Computed values

With DFT-PBE, we obtain for Na3As-type sodium antimonide a unit cell volume of 239.8 Å³, a number of formula units Z of 2 and a volume per atom of 29.98 Å³.